Computed values

crystal & space group & functional & result \\
\hline
NdMnGeH & #129 & r2SCAN & average net Bader charge per Nd atom 1.64 e; average net Bader charge per Mn atom 0.44 e; average net Bader charge per Ge atom -1.39 e; average net Bader charge per H atom -0.68 e \\
Han blue (BaCuSi₄O₁₀) & - & r2SCAN+U & average net Bader charge per Ba atom 1.69 e; average net Bader charge per Cu atom 1.27 e; average net Bader charge per Si atom 3.35 e; average net Bader charge per O atom -1.64 e \\
Hf₃PdN & #63 & r2SCAN & average net Bader charge per Hf atom 1.41 e; average net Bader charge per Pd atom -2.20 e; average net Bader charge per N atom -2.02 e \\
Sr₆Au₂In & #71 & r2SCAN & average net Bader charge per Sr atom 1.12 e; average net Bader charge per Au atom -1.86 e; average net Bader charge per In atom -2.41 e \\
ScHf₅C₆ & #12 & r2SCAN & average net Bader charge per Sc atom 1.73 e; average net Bader charge per Hf atom 2.06 e; average net Bader charge per C atom -2.00 e \\
YCuAl₁₁ & #12 & r2SCAN & average net Bader charge per Y atom 1.57 e; average net Bader charge per Cu atom -1.58 e; average net Bader charge per Al atom 0.00 e \\
La4Ti5Si4O22 & C2/m & r2SCAN+U & average net Bader charge per La atom 2.23 e; average net Bader charge per Ti atom 2.14 e; average net Bader charge per Si atom 3.33 e; average net Bader charge per O atom -1.50 e \\
La₃Ni₂Si₃ & #63 & r2SCAN & average net Bader charge per La atom 1.33 e; average net Bader charge per Ni atom -0.84 e; average net Bader charge per Si atom -0.77 e \\